When rhombohedral CuInTi4Se8 in R3m is calculated with r2SCAN, the average partial charge on copper by Bader partitioning is 0.48 e, the average partial charge on indium by Bader partitioning is 1.14 e, the average partial charge on titanium by Bader partitioning is 1.60 e and the average partial charge on selenium by Bader partitioning is -1.00 e.
We ran r2SCAN on Ca3Ni2Ga2 in Pbcm and found that its average partial charge on calcium by Bader partitioning is 1.30 e, its average partial charge on nickel by Bader partitioning is -0.97 e and its average partial charge on gallium by Bader partitioning is -0.98 e.
We ran r2SCAN on tetragonal Ta2Sn in I4/mmm and found that its average partial charge on tantalum by Bader partitioning is 0.25 e and its average partial charge on tin by Bader partitioning is -0.50 e.
When orthorhombic Ba2Pt4Zn5 in Fmmm is calculated with r2SCAN, the average partial charge on barium by Bader partitioning is 1.31 e, the average partial charge on platinum by Bader partitioning is -1.08 e and the average partial charge on zinc by Bader partitioning is 0.34 e.
We ran r2SCAN on tetragonal La2O in P4/mmm and found that its average partial charge on lanthanum by Bader partitioning is 0.73 e and its average partial charge on oxygen by Bader partitioning is -1.47 e.
We ran r2SCAN on Cu3Au-type TiIr3 and found that its average partial charge on titanium by Bader partitioning is 1.64 e and its average partial charge on iridium by Bader partitioning is -0.55 e.
When trigonal CaPt(PO4)2 in P-3 is calculated with r2SCAN, the average partial charge on calcium by Bader partitioning is 1.71 e, the average partial charge on platinum by Bader partitioning is 1.82 e, the average partial charge on phosphorus by Bader partitioning is 3.86 e and the average partial charge on oxygen by Bader partitioning is -1.41 e.
We ran r2SCAN on Al2MoO6 in P42/mnm and found that its average partial charge on aluminum by Bader partitioning is 2.60 e, its average partial charge on molybdenum by Bader partitioning is 2.96 e and its average partial charge on oxygen by Bader partitioning is -1.36 e.